Computed values

Ba2 S4 V1 (P21/m); r²SCAN+rVV10; net magnetic moment 0.14 μB per atom
O32 Pd1 Sn8 Zn15 (C2/m); HSEsol; net magnetic moment 0.00 μB per atom
rutile-type nickelous fluoride; r²SCAN-L (remark: in its own antiferromagnetic order); net magnetic moment 0.00 μB per atom
F6 Sr2 V1 (P21/c); r²SCAN+U; net magnetic moment 0.33 μB per atom
Ag2 Cs4 P1 S8 V1 (P-1); HSE06 hybrid DFT; net magnetic moment 0.00 μB per atom
BaAgTeF (P4/nmm); r²SCAN+rVV10; net magnetic moment 0.00 μB per atom
Ag1 F2 Na1 (R-3m); r2SCAN meta-GGA; net magnetic moment 0.00 μB per atom
1T-vanadium(IV) selenide (P-3m1); optB86b-vdW; net magnetic moment 0.20 μB per atom